Computed values

compound & symmetry & functional & result \\
\hline
triclinic C$_9$H$_{13}$N$_3$O$_4$ & P$\bar{1}$ & r²SCAN+rVV10 shifted to the HSE06 gap & direct absorption onset at α = 1 μm⁻¹ 4.32 eV; theoretical blueshift of the absorption onset from the bandgap 0.28 eV; direct absorption onset at α = 10 μm⁻¹ 4.41 eV; 589 nm absorption coefficient due to k-conserving transitions 0.00 per μm; ideal PCE at 0.5 μm absorber thickness (direct transitions only) 0.0 % \\
BaSrLa2Se4 & P2/m & r²SCAN+rVV10 & La–Se nearest-neighbor distance 3.03 Å; Sr–Se nearest-neighbor distance 3.14 Å; Ba–Se nearest-neighbor distance 3.20 Å \\
tetragonal ordered PuOBr$_{0.5}$Cl$_{0.5}$ & P4mm & r²SCAN+rVV10 & electron density-of-states effective mass 4.0 m_e; electron effective density of states (Nc) at 300 K 2e+20 cm⁻³; splitting between the lowest CB and the next like-spin CB 0.19 eV; hole effective mass m$_h$* 30 m_e; valence-band density-of-states effective mass 19 m_e; valence band effective density of states N$_v$ at 300 K 2.1e+21 cm⁻³ \\
Au(001) on LiYF4(112) (scheelite structure) & - & r²SCAN+rVV10 with HSE06 band edges & n-type Schottky barrier height 4.77 eV \\